DFT results

Crystal, Symmetry, Theory, Result
YNi4InAl2, C2/m, PBEsol+DMFT, Sommerfeld constant 11.728 mJ/(mol K²)
popovite (Cu5O2(AsO4)2), -, r2SCAN meta-GGA, molar heat capacity at constant volume at 50 K 61 J/(mol K); molar heat capacity at constant volume at 100 K 146 J/(mol K); molar heat capacity at constant volume at 200 K 260 J/(mol K); molar heat capacity at constant volume at 298 K 321 J/(mol K); molar heat capacity at constant volume at 600 K 389 J/(mol K); molar heat capacity at constant volume at 1000 K 411 J/(mol K)